{"compound": "Ti₃Nb₂B₆", "space_group": "Cmmm", "method": "r2SCAN", "stiffness coefficient c44 [GPa]": 216, "stiffness coefficient c55 [GPa]": 251, "stiffness coefficient c66 [GPa]": 215}